DFT results

AcCoO3 (R-3c) by r2SCAN meta-GGA (remark: the crystal is unstable) → energy to give off O2 4.87 eV per molecule